tetragonal Ir2GaAl (111) [P4/mmm] by learned potential, on a structure that it relaxed and DFT didn't => ML-potential ΔE_ads(CO) on the ML-relaxed, not DFT-relaxed, structure -1.79 eV